First-principles data

| Compound | Space group | Method | Result |
|---|---|---|---|
| Th4Ni2C5 | P2/m | r²SCAN | net magnetic moment 0.00 μB per formula unit |
| RhTl3 | P42/mnm | r²SCAN | net magnetic moment per formula unit 0.00 μB |
| Ca2Mn3Sb2O12 | P312 | r²SCAN | net magnetic moment 0.00 μB/formula unit |
| TiAuZn | P63/mmc | r²SCAN | total spin moment per formula unit 0.00 μB |